When TiMoC2 [No. 123] is calculated with DFT-PBEsol, the cell volume is 39.87 Å³ and the number of atoms in the cell is 4.

When Ba2TeSe [No. 123] is calculated with AM05, the cell volume is 137.0 Å³, the number of formula units Z is 1 and the volume per atom is 34.24 Å³.

When CuAg3Si2S2Se4 [No. 1] is calculated with PET-OMAD-S (machine-learned potential), the cell volume is 259.0 Å³ and the number of atoms in the cell is 12.

When Ga4BSb5 [No. 44] is calculated with DFT-PBEsol, the cell volume is 521.4 Å³, the number of atoms in the cell is 20 and the volume per atom is 26.07 Å³.

When KCo2As2 [No. 139] is calculated with r2SCAN+rVV10, the cell volume (Z = 2) is 187.2 Å³.

We ran N12 on Fe2Pt3Co [C2/m] and found that its cell volume (12 atoms) is 159.5 Å³.

When hafnium silicate [No. 3] is calculated with SevenNet-0+D3(BJ) (machine-learned potential), the cell volume (18 atoms) is 296.5 Å³.

When silver aluminium selenide [No. 166] is calculated with PET-OMat-S+D3(BJ) (machine-learned potential), the cell volume (hexagonal axes) is 272.7 Å³, the number of formula units Z is 3 and the volume per atom is 22.73 Å³.

We ran DFT (LDA) on zincblende magnesium selenide [No. 216] and found that its cell volume is 203.3 Å³ and its number of formula units Z is 4.

We ran DFT-PBEsol on TiCoNiAl [Pmmm] and found that its cell volume is 48.64 Å³, its number of atoms in the cell is 4 and its volume per atom is 12.16 Å³.

When In2Ga2As3P [No. 156] is calculated with DFT-PBEsol, the cell volume is 197.8 Å³ and the number of atoms in the cell is 8.

When YScGa2N4 [No. 166] is calculated with DFT (LDA), the cell volume (hexagonal axes, 24 atoms) is 259.2 Å³ and the volume per atom is 10.80 Å³.

We ran TPSS on Mg2HfTiO6 [No. 225] and found that its cell volume is 491.1 Å³ and its number of formula units Z is 4.

We ran DFT-r2SCAN on BaTa2Sb2O11 [No. 8] and found that its cell volume (Z = 2) is 530.0 Å³.

When Fe3Pt [No. 123] is calculated with DFT-PBEsol, the cell volume is 50.06 Å³ and the number of formula units Z is 1.

When CaAl2Si2-type BaCd2As2 is calculated with PET-OMat-S (machine-learned potential), the cell volume (5 atoms) is 142.3 Å³ and the volume per atom is 28.46 Å³.

We ran DFT (LDA) on TiNbN2 [No. 10] and found that its cell volume (Z = 3) is 116.8 Å³.

We ran DFT-r2SCAN on Ag5Au5In [P-1] and found that its cell volume (11 atoms) is 202.7 Å³ and its volume per atom is 18.43 Å³.

When Sc3RhNi2 [No. 123] is calculated with vdW-DF3-opt2, the cell volume is 94.38 Å³, the number of formula units Z is 1 and the volume per atom is 15.73 Å³.

When RbKPdH2 [No. 107] is calculated with DFT-r2SCAN, the cell volume is 222.4 Å³, the number of formula units Z is 2 and the volume per atom is 22.24 Å³.

We ran DFT-r2SCAN on Rb2AgNbS4 [No. 70] and found that its cell volume is 1931 Å³, its number of atoms in the cell is 64 and its volume per atom is 30.17 Å³.

When Cs2ZrSe3 [No. 63] is calculated with MACE-MPA-0+D3(BJ) (machine-learned potential), the cell volume (24 atoms) is 890.2 Å³.

We ran DFT-PBEsol on YAlPAs [No. 25] and found that its cell volume (4 atoms) is 105.1 Å³ and its volume per atom is 26.27 Å³.

We ran DFT-r2SCAN on rutile ZnF2 [P42/mnm] and found that its cell volume is 69.54 Å³ and its number of atoms in the cell is 6.

When chalcopyrite copper indium diselenide [No. 122] is calculated with DFT-r2SCAN, the cell volume (16 atoms) is 393.0 Å³.

When TaPd2 [No. 139] is calculated with DFT-r2SCAN, the cell volume (Z = 2) is 94.72 Å³.

We ran DFT-PBEsol on iron diboride [No. 62] and found that its cell volume is 84.36 Å³ and its number of atoms in the cell is 12.

When HfZrTa4Mo2C6 [No. 6] is calculated with DFT-HSE06, the cell volume (14 atoms) is 172.1 Å³.

When Ti2Nb4Ni9 [No. 8] is calculated with MACE-MPA-0 (machine-learned potential), the cell volume (30 atoms) is 403.9 Å³.

We ran DFT-HSE06 on Ge3Se5O [P1] and found that its cell volume (Z = 1) is 231.3 Å³ and its volume per atom is 25.70 Å³.

When Sc6Ni2PdZn3 [No. 65] is calculated with DFT-PBEsol, the cell volume (24 atoms) is 407.5 Å³.

We ran r2SCAN+rVV10 on CoGaSb2 [No. 4] and found that its cell volume (80 atoms) is 1660 Å³.